Task: estimate the r2SCAN result for BaZnOS [P3m1].
Answer: electrons per atom (filled shells, S 3p) 5.3 and band centre from the valence band top (filled shells, S 3p) -1.78 eV

Q: What does r2SCAN give for TiPd2Ag4 [C2/m] (+0.5% [010] uniaxial strain)?
A: The longest distance from Pd to its first shell of neighbours is 3.126 Å.

Task: estimate the r²SCAN+U result for Na2VO(SO4)2 [P212121].
Answer: energy above hull 0.0 meV/atom and density 2.83 g/cm³

Task: estimate the r2SCAN result for LuFeH5 [Cmcm].
Answer: mean Bader charge (Lu) 1.98 e, mean Bader charge (Fe) 0.43 e and mean Bader charge (H) -0.48 e

Q: What does a dielectric-dependent hybrid + SOC give for the Sr0.5Ca0.5Hf0.75Sn0.25O3/Pb0.5Ba0.5HfO3 heterojunction, strained to PbHfO3 (001) (remark: this method failed a lab check: barrier for electrons)?
A: The electron barrier from the first layer into the second is -0.983 eV.

Task: estimate the r²SCAN+rVV10 result for I-42d ZnGeAs2(110) on P-4m2 Si3Ge(112) [diamond structure (110)].
Answer: work of separation 2.43 J/m², shortest distance across 2.34 Å and interface dipole -0.158 eV

Task: estimate the r2SCAN result for CdGa2SeS3 [P1].
Answer: energy above hull 3 meV/atom, cohesive energy 3.41 eV/atom and density 4.28 g/cm³

Task: estimate the r2SCAN result for NH4At [Imm2] ((001) in-plane biaxial strain of +2%) (remark: without LO-TO splitting).
Answer: highest zone-center phonon 3430 cm⁻¹

Q: What does r2SCAN give for Rb2KF6 [Pm]?
A: The effective density of valence states at 300 K is 2.3e+21 per cm³, the distance to the next valence band of its spin is 0.00 eV and the distance to the valence top of the other spin is 0.01 eV.

Task: estimate the r2SCAN result for Ti4VFe3 [P4/mmm].
Answer: mean spins with what they induce (V) 2.39 μB

Q: What does r2SCAN give for a (001)-oriented surface of K3NS2O6·H2O [P-1] (H termination above KO, from the bulk band edges)?
A: The surface ionization energy is 6.12 eV.

Task: estimate the N12 result for Hg4MgSeTe4 [R3m].
Answer: lowest optical phonon at the zone centre (negative if imaginary) 16.76 cm⁻¹

Task: estimate the PBEsol result for CaLiSb2 [I4/mmm].
Answer: density of states within about 0.2 eV of the Fermi level 0.514 states/eV per atom

Task: estimate the r²SCAN+rVV10 with HSE06 band edges result for Ag(100) [Fm-3m]/FeF2(001) [P4_2/mnm] (remark: this method failed a lab check: a barrier's change between two metals on one substrate).
Answer: electron barrier 1.98 eV and hole barrier 1.73 eV

Q: What does r²SCAN+U+rVV10 give for RbCoRhCl6 [C2]?
A: The field gradient Vzz (Rb) is -4.57 ×10²¹ V/m², the field gradient's asymmetry (Rb) is 0.01, the quadrupole coupling size (Rb) is 14.7 MHz, the highest NQR line (Rb) is 7.37 MHz, the field gradient Vzz (Co) is 8.44 ×10²¹ V/m² and the field gradient's asymmetry (Co) is 0.03.

Task: estimate the HSE06 result for C_{N}–V_{Ga} in hexagonal GaN (remark: C_N–v_Ga(0) can rearrange into a lower defect; C_N–v_Ga can rearrange into a lower defect).
Answer: metastable transition level above valence band (+1/0) 1.42 eV, metastable transition level below conduction band (+1/0) 1.77 eV, metastable transition level above valence band (0/-1) 2.86 eV and metastable transition level below conduction band (0/-1) 0.33 eV

Task: estimate the r2SCAN result for CsNa2BiBr6 [R3] (+2.4% biaxial strain in (0001), no Poisson relaxation).
Answer: mean distance to the nearest neighbour 2.984 Å, shortest distance from Na to its first shell of neighbours 2.995 Å and longest distance from Na to its first shell of neighbours 3.133 Å

Q: What does r2SCAN give for Na3PaGe2S6 [C2/m]?
A: The electrons per atom (filled shells, Pa 6d) is 2.8, the electrons per atom (filled shells, Pa 5f) is 1.6, the band centre from the valence band top (filled shells, Pa 5f) is -1.66 eV, the electrons per atom (filled shells, Ge 4s) is 1.9, the band centre from the valence band top (filled shells, Ge 4s) is -5.92 eV and the electrons per atom (filled shells, Ge 4p) is 1.7.

Q: What does r2SCAN give for Ti6ZnAl [P4/mmm]?
A: The states at the Fermi level is 0.87 per eV per atom.

In the lab, unstrained ZnTe (sphalerite, F-43m) shows a band gap of 2.25 eV (at Γ).
Q: What does DD-PBE0 give for cubic ZnTe (shear strain of +3.38% between the [110] and [001] directions)?
A: The calculated band gap is 1.71 eV.

Task: estimate the r2SCAN result for MgRh3In2 [P4/mmm] (remark: metallic, and in good metals electrons carry most of the heat).
Answer: bulk over shear modulus 1.97, longitudinal sound speed 5.16 km/s, transverse sound speed 2.84 km/s, mean sound speed 3.16 km/s, Debye temperature 375 K and minimum lattice thermal conductivity 0.95 W/(m K)

Q: What does r2SCAN give for ScZr2NbO [P4/mmm]?
A: The calculated band gap is 0.00 eV.

Q: What does r²SCAN+rVV10 give for amorphous Hf–Ta–La–O (13.1 at.% Hf, 11.5 at.% Ta, 8.2 at.% La and 67.2 at.% O) (remark: a learned potential made the glass)?
A: The harmonic heat capacity (100 K) is 0.129 J/(g K), the harmonic heat capacity (150 K) is 0.187 J/(g K), the harmonic heat capacity (200 K) is 0.231 J/(g K), the harmonic heat capacity (250 K) is 0.264 J/(g K), the harmonic heat capacity (300 K) is 0.288 J/(g K) and the harmonic heat capacity (400 K) is 0.319 J/(g K).

Task: estimate the r2SCAN result for Y2Ni4InSi3 [P-4m2].
Answer: electrons per atom (filled shells, In 5p) 2.3, band centre from the Fermi level (filled shells, In 5p) -3.80 eV, electrons per atom (filled shells, Si 3p) 3.1 and band centre from the Fermi level (filled shells, Si 3p) -3.49 eV